First-principles data

C11H9FN2O2 [P-1]; r2SCAN+rVV10; electrons per atom (filled shells, N 2p): 3.2; band centre from the valence band top (filled shells, N 2p): -5.64 eV; electrons per atom (filled shells, F 2p): 5.2; band centre from the valence band top (filled shells, F 2p): -6.05 eV
Ho6FeSb2 [P-62m]; r2SCAN+rVV10; electrons per atom (filled shells, Sb 5p): 3.8; band centre from the Fermi level (filled shells, Sb 5p): -3.13 eV